First-principles data

Q: What does sX-LDA give for K2YScTe8 (P422)?
A: The calculated band-gap energy is 0.21 eV.

Q: What does r2SCAN meta-GGA give for Cu3Ni3Sn2 (Fmmm) (remark: doubtful: the cell and its end members may not have kept one structure)?
A: The mixing energy relative to Ni3Sn and Cu3Sn in the Pm-3m structure is -2.782 meV atom⁻¹.

Task: estimate the r²SCAN+U result for NaTl2V3F12 (R-3m).
Answer: E above hull 15 meV atom⁻¹, ρ 4.82 g/cm³ and energy of formation including the spin-orbit interaction -2.906 eV per atom

Task: estimate the r2SCAN meta-GGA result for MnCo2Sn3 (Cmmm).
Answer: G 60 GPa and elastic modulus (E) 149 GPa